Computed values

formula  symmetry  theory  remark  result
ordered Zn0.5Cd0.5In2O4  F-43m, #216  MACE-MPA-0 (machine-learned potential)  -  unit cell volume 776.1 Å³; number of atoms in the cell 56
anatase HfO2  I4_1/amd, #141  r2SCAN  -  unit-cell volume (Z = 4) 168.1 Å³
TiMnH4  P4/mmm, #123  PBEsol  -  unit cell volume (Z = 1) 36.90 Å³
SrPdPt3Ag  R3m, #160  r2SCAN  -  unit cell volume (hexagonal axes, 18 atoms) 332.7 Å³
LiCuMgS2  P2/m, #10  r2SCANh  -  volume of the conventional unit cell (Z = 2) 156.0 Å³
HfNb2P  Cmcm, #63  r2SCAN  -  unit cell volume (Z = 4) 278.6 Å³
ScSb3SeTe5  Pm, #6  PBE+D3(BJ)  -  volume of the conventional unit cell 298.6 Å³; number of atoms in the cell 10
InGeSbTe4  Pnma  r2SCAN  -  volume of the unit cell (Z = 4) 924.8 Å³
MnCuPtAu  Pmmm  r2SCAN  -  volume of the conventional unit cell 58.87 Å³; number of atoms in the cell 4
alpha-RbN3  I4/mcm, #140  r2SCAN+rVV10  -  unit cell volume 288.0 Å³; number of atoms in the cell 16; volume per atom 18.00 Å³
Ba2SrHf3O9  P4/mmm  MACE-MPA-0 (machine-learned potential)  -  unit cell volume 219.6 Å³; number of formula units Z 1
K3Ti(O2)2F3  Cmcm, #63  r2SCAN  -  unit cell volume (44 atoms) 677.2 Å³; volume per atom 15.39 Å³
Ca3BN3  P4/mmm  PBEsol  -  unit cell volume (Z = 1) 99.82 Å³
chalcopyrite CuInSe2  I-42d  revTPSS  -  volume of the conventional unit cell (Z = 4) 392.3 Å³
PbNb5Se8  C2/m  r2SCAN  -  cell volume V (28 atoms) 591.9 Å³
LiCdCo2Mn4S8  P-42m, #111  r2SCAN  -  unit-cell volume (Z = 1) 330.1 Å³; volume per atom 20.63 Å³
Ga3BAs4  Pmn2_1, #31  r2SCAN  -  unit-cell volume 322.2 Å³; number of formula units Z 2; volume per atom 20.14 Å³
rock-salt SnTe  Fm-3m  PET-OMat-S (machine-learned potential)  -  unit cell volume 262.7 Å³; number of formula units Z 4
PdAl2  Fm-3m, #225  SCAN+rVV10  -  unit-cell volume (12 atoms) 200.3 Å³
Ag  -  GFN1-xTB (tight binding)  -  volume of the conventional unit cell (4 atoms) 75.69 Å³; volume per atom 18.92 Å³
LiCuF4  P2_1/c, #14  r2SCAN  -  volume of the unit cell (Z = 2) 122.9 Å³
Ni5Al3  Cmmm, #65  PBEsol  -  conventional cell volume 181.3 Å³; number of formula units Z 2; volume per atom 11.33 Å³
Ta2RhPt  P4/mmm  r2SCAN  -  conventional cell volume (Z = 1) 63.36 Å³
Pb2PdCl6  P-1, #2  r2SCAN+rVV10  -  unit-cell volume 222.9 Å³; number of atoms in the cell 9; volume per atom 24.77 Å³
SnHg3STe3  Pmm2, #25  N12  -  volume of the unit cell 220.0 Å³; number of atoms in the cell 8
VBrCl  P3m1, #156  r2SCAN+D3(BJ)  not the ground state  unit cell volume (3 atoms) 70.55 Å³; volume per atom 23.52 Å³
Na4BaAs2  R-3m  HSE06  -  unit cell volume (hexagonal axes, 21 atoms) 568.0 Å³
V2MoSi  P4_2/mmc, #131  HSE06  -  volume of the conventional unit cell (Z = 2) 105.9 Å³; volume per atom 13.24 Å³
Sr2RuCdO6  C2/m, #12  SevenNet-l3i5 (machine-learned potential)  -  volume of the unit cell (20 atoms) 278.6 Å³
CuCo7  P4/mmm  MACE-MPA-0 (machine-learned potential)  -  conventional cell volume 88.31 Å³; number of atoms in the cell 8
TlAg2LaCl6  R3, #146  r2SCAN+rVV10  -  volume of the unit cell (hexagonal axes, Z = 3) 837.0 Å³; volume per atom 27.90 Å³
AuNb2S4  R-3m  r2SCAN+rVV10  -  unit cell volume (hexagonal axes) 396.5 Å³; number of atoms in the cell 21; volume per atom 18.88 Å³